formula, space group, method, result
GaLiS₂, "P2₁, #4", PBEsol, volume of the conventional unit cell (16 atoms) 324.9 Å³
A-site-ordered perovskite YCu3Mn4O12, Im-3, r2SCAN+U, unit cell volume 382.4 Å³; number of atoms in the cell 40; volume per atom 9.560 Å³
SnSi₃C₂Ge₂, "P3m1, #156", PBEsol, unit cell volume 134.8 Å³; number of atoms in the cell 8; volume per atom 16.86 Å³
Ga₂LaP₃, "Imm2, #44", r2SCAN+rVV10, unit cell volume 270.2 Å³; number of formula units Z 2; volume per atom 22.52 Å³
SnAl₄C₂Se, "P6̄m2, #187", PET-OMat-S (machine-learned potential), unit-cell volume 114.1 Å³; number of formula units Z 1
Zn₃Ca₂Ba₂HgO₈, "P4/mmm, #123", r2SCAN, unit-cell volume 244.8 Å³; number of formula units Z 1
Bi2(SO4)3, C2/c, r2SCAN, unit cell volume 971.0 Å³; number of formula units Z 4; volume per atom 14.28 Å³
Sb3Al3P2As4, Cm, PBE, volume of the conventional unit cell (24 atoms) 600.1 Å³; volume per atom 25.00 Å³
alpha-cristobalite-like CO₂, -, PBEsol+D3, unit cell volume 89.22 Å³; number of atoms in the cell 12; volume per atom 7.435 Å³
PbSn₇S₂Se₂Te₄, "P1, #1", MACE-MPA-0 (machine-learned potential), cell volume V (16 atoms) 481.3 Å³
V₂WNbSi₄, "Pmm2, #25", PBEsol, volume of the unit cell (8 atoms) 112.3 Å³; volume per atom 14.04 Å³
Nb₃HfSi₂C₆, "P3m1, #156", WC, volume of the conventional unit cell 156.3 Å³; number of atoms in the cell 12